Computed values

formula  symmetry  method  remark  formation energy per atom [eV/atom]
AlZr₅  Cmmm, #65  AM05  doubtful: it includes the strain energy of another functional's geometry  -0.17